First-principles data

r²SCAN+rVV10 gives Bi4SnIn2Ba2 (C2/m) a shear modulus μ of 14.0 GPa, a tensile modulus of 36.6 GPa, a ν of 0.30, a density of 7.87 g/cc, a bulk modulus (K) of 29.7 GPa and an A^U of 1.0. r²SCAN predicts that NdB6 (Pm-3m) has a shear modulus μ of 119 GPa, a tensile modulus of 292 GPa, a ν of 0.23, a density of 4.93 g/cc, a bulk modulus (K) of 182 GPa and an A^U of 1.7. In experiments on it, the density is 4.93 g/cm³ (cubic, 298 K) and the bulk modulus is 205 GPa (200 K, from elastic constants). r²SCAN+U+rVV10 predicts that Ti2Sc2O7 (C2/m) has a shear modulus μ of 51 GPa and a tensile modulus of 136 GPa. r²SCAN+rVV10 gives Ta2Ge (I4/mcm) a shear modulus μ of 101 GPa and a tensile modulus of 262 GPa.